DFT results

## F6K2LaNa (P4/mcc, no. 124)
BLYP+D3 results
energy relative to the ordered I4/m structure: 62.94 meV per atom